Within DFT (r2SCAN), Ag2RhIn (space group P4/mmm) is found to have a mean Bader basin volume (Ag) of 16.7 Å³, a mean Bader basin volume (Rh) of 18.2 Å³ and a mean Bader basin volume (In) of 16.1 Å³.